Simulation summary

At the HSE03 level, Cr1 Hf3 N4 Ti1 (Cm) (remark: another spin order may be lower) shows a total magnetic moment of 1.54 μB per formula unit.

At the r2SCAN+rVV10 level, Al3 Cs1 Sb2 Te2 (C2/c) shows a net magnetic moment of 0.00 μB per formula unit.

At the BEEF-vdW level, Co2 La2 Mg3 (C2/m) (remark: other calculations of this phase find no net moment) shows a net moment per formula unit of 0.98 μB.

According to PBE, FeF4 (I41md) has a total magnetic moment of 0.00 μB per formula unit.

According to r2SCAN, Ca1 In2 Ni1 (Cmcm) has a total magnetic moment of 0.00 μB per formula unit.

According to r2SCAN, Co1 Ge2 La1 (Cmcm) has a total moment μ_tot of 0.00 μB per formula unit.

According to r2SCAN+rVV10, Rb2OsBr4Cl2 (C2/m) has a net moment of 0.00 μB/formula unit.

At the r2SCAN+rVV10 level, Ag2 F8 Sb1 (C2/m) shows a net moment of 1.00 μB/formula unit.

At the PBEsol level, Fe1 La2 Ru3 (R-3m) shows a total spin moment per formula unit of 2.30 μB.

At the r2SCAN+U level, Fe1 Lu2 Mg1 O6 (P-1) shows a net magnetic moment of 0.00 μB per formula unit.

According to PBEsol, Po4 Sr1 Te3 (Pm-3m) has a magnetic moment of 0.00 μB per formula unit.

According to r2SCAN, C2 Ta5 Zr1 (P4/mmm) has a total spin moment of 0.00 μB/formula unit.

According to r2SCAN, Au1 Ca6 Sr2 (Fm-3m) has a total magnetic moment per formula unit of 0.55 μB.

At the PBEsol level, cubic CoPb2TeO6 (remark: not the ground state) shows a net magnetic moment of 3.03 μB per formula unit.

According to r2SCAN+rVV10, VO2(ClO2) (P1) has a total moment μ_tot of 0.00 μB per formula unit.

According to optB86b-vdW, Cr3Si (trichromium silicide) (Fm-3m) (remark: another spin order may be lower) has a net magnetic moment of 0.89 μB/formula unit.

At the r2SCAN level, Ni1 Pt1 Sn2 (P-6m2) shows a total magnetization per formula unit of 0.00 μB.

At the r2SCAN level, O12 Tl3 U4 (Im-3m) shows a net magnetic moment of 0.00 μB/formula unit.

According to HSE06, As2 O6 Sr1 (P-31m) has a total magnetization per formula unit of 0.00 μB.

According to r2SCAN, Re1 V6 W1 (P4/mmm) has a net moment of 0.00 μB/formula unit.

According to r2SCAN, NiIn2Te4 (I4/m) has a total magnetic moment of 0.00 μB per formula unit.

According to r2SCAN+U+rVV10, O20 Pb7 Ti3 (Cmmm) has a magnetic moment of 0.00 μB/formula unit.

According to r2SCAN, La3 Pt4 Zn7 (C2/m) has a net magnetic moment of 0.00 μB/formula unit.

At the SOGGA level, Co2 Ta1 Te3 (P2_1/m) (remark: other calculations of this phase find no net moment) shows a total magnetic moment of 2.02 μB per formula unit.

According to r2SCAN, O3-NaRhO2 (R-3m) has a net magnetic moment of 0.00 μB/formula unit.

According to LAK, Ru2CoNi (P2/m) (remark: another spin order may be lower) has a net magnetic moment of 5.38 μB per formula unit.

At the r2SCAN+rVV10 level, GeF2 (germanium(II) fluoride) (P2_12_12_1) shows a magnetic moment of 0.00 μB per formula unit.

According to r2SCAN, Al8 Sc1 W4 (I4/mmm) has a net magnetic moment of 0.43 μB/formula unit.

According to PBE+U, Cr1 Li8 O6 (P6_3cm) (remark: other calculations of this phase find no net moment) has a total magnetic moment per formula unit of 2.00 μB.

According to r2SCAN, Al2 N3 Sc1 (Imm2) has a total magnetic moment per formula unit of 0.00 μB.

According to r2SCAN+U, CoP4O11 (cobalt ultraphosphate) (P-1) has a total magnetic moment of 3.00 μB/formula unit.

At the r2SCAN level, S1 Se1 Sn1 (Pmn2_1) shows a net magnetic moment of 0.00 μB/formula unit.